F8 Pb2 Th1 [C2/m, no. 12] by r2SCAN+rVV10 shifted to the HSE06 gap → n(0) 1.76, high-frequency relative permittivity 3.10, refractive index at a wavelength of 589 nm 1.78, Δn(λ → ∞) 0.022, birefringence Δn at 589 nm 0.023, Abbe number 50
K2 O4 Zn3 [C2/c, no. 15] by r2SCAN shifted to the HSE06 gap → n(0) 1.81, high-frequency relative permittivity 3.28, refractive index at a wavelength of 589 nm 1.86, Δn(λ → ∞) 0.014, birefringence Δn at 589 nm 0.014, Abbe number 18
Br2 Cl1 Mg1 Tl1 [P4/mmm, no. 123] by r2SCAN shifted to the HSE06 gap + spin-orbit coupling → n(0) 2.00, high-frequency relative permittivity 4.01, refractive index at a wavelength of 589 nm 2.07, Δn(λ → ∞) 0.012, birefringence Δn at 589 nm 0.017, Abbe number 21
Ag2 Cd3 Cl8 [C2/m, no. 12] by r2SCAN+rVV10 shifted to the HSE06 gap → n(0) 1.88, high-frequency relative permittivity 3.54, refractive index at a wavelength of 589 nm 1.92, Δn(λ → ∞) 0.037, birefringence Δn at 589 nm 0.039, Abbe number 32
F2 O4 Rb5 V1 [Amm2, no. 38] by r2SCAN shifted to the HSE06 gap → n(0) 1.62, high-frequency relative permittivity 2.63, refractive index at a wavelength of 589 nm 1.64, Δn(λ → ∞) 0.004, birefringence Δn at 589 nm 0.004, Abbe number 36
OsOCl3 [P42/mnm] by r2SCAN+rVV10 shifted to the HSE06 gap → n(0) 3.09, high-frequency relative permittivity 9.53, Δn(λ → ∞) 1.468, birefringence Δn at 589 nm 9.445, absorption threshold for vertical transitions at α = 1 μm⁻¹ 1.38 eV
C9H10N2OS [P21] by r2SCAN+rVV10 shifted to the HSE06 gap → n(0) 1.79, high-frequency relative permittivity 3.20, refractive index at a wavelength of 589 nm 1.84, Δn(λ → ∞) 0.173, birefringence Δn at 589 nm 0.188, Abbe number 19
Rb2AuI [R-3m] by r2SCAN+rVV10 shifted to the HSE06 gap → n(0) 1.90, high-frequency relative permittivity 3.61, refractive index at a wavelength of 589 nm 2.00, Δn(λ → ∞) 0.005, birefringence Δn at 589 nm 0.016, Abbe number 11
Bi1 Rb2 Se4 Tb1 [P2/m, no. 10] by r2SCAN+rVV10 shifted to the HSE06 gap → n(0) 2.58, high-frequency relative permittivity 6.68, refractive index at a wavelength of 589 nm 2.86, Δn(λ → ∞) 0.218, birefringence Δn at 589 nm 0.349, absorption threshold for vertical transitions at α = 1 μm⁻¹ 2.72 eV